Computed values

We ran HSE06 hybrid DFT on CdZn$_4$Se$_5$ (I-4m2) and found that its density is 5.266 g/cm³, its mean distance to the nearest neighbour is 2.491 Å, its lattice constant a is 4.082 Å, its lattice constant c is 29.10 Å and its mean distance from the Cd site to its 4 nearest neighbours is 2.634 Å.

We ran r²SCAN + spin-orbit coupling on AgCd$_2$InSe$_4$ (I-42m) (remark: The undoped crystal's own electrons and holes change the coefficient by 10 μV/K or more up to 10¹⁹ per cm³ at 900 K, and the second set's often at heavier doping and lower temperature too. Those values hang on the gap, and on giving electrons and holes the same relaxation time. r2SCAN usually makes a gap too narrow. HSE06 gives these bands a gap of 1.13 eV) and found that its undoped Seebeck coefficient (600 K) is -427 μV/K and its undoped Seebeck coefficient (900 K) is -286 μV/K.

When C$_6$H$_2$KN$_3$O$_7$ (P2$_1$/m) is calculated with r²SCAN+rVV10, the gap slope with pressure is -91.7 meV/GPa, the computed gap slope with log volume is 1.81 eV, the computed least direct gap slope with log volume is 2.19 eV and the hydrostatic bulk modulus is 19.7 GPa.

When Ca$_8$Pt$_2$Ga (C2/m) is calculated with r2SCAN meta-GGA (remark: elastically unstable), the elastic constant (C11) is 61.2 GPa, the elastic constant (C12) is 19.7 GPa, the elastic constant (C13) is 20.3 GPa, the elastic constant (C22) is 72.0 GPa, the elastic constant (C23) is 16.6 GPa and the elastic constant (C33) is 50.0 GPa.